First-principles data

| Crystal | Symmetry | Method | Result |
|---|---|---|---|
| InSnF₃ | Cmcm, #63 | r2SCAN+rVV10 | effective hole mass parallel to b 1.5 m_e; hole effective mass along a 1.8 m_e; hole effective mass along the c axis 2.2 m_e |
| Na₂YHgF₈ | P1̄, #2 | r2SCAN meta-GGA | hole eff. mass (5° from a) 12 m_e; hole effective mass along a direction 8° from [011̄] 49 m_e |
| C₂H₈Co₂O₈P₂ | P2₁/c, #14 | r2SCAN+rVV10 | hole effective mass along a 4.0 m_e; effective hole mass parallel to b 4.9 m_e |
| NaBi2FeO6 | R3 | r2SCAN+U | m_h* (ab plane) 2.4 m_e; hole effective mass along the c axis 1.7 m_e |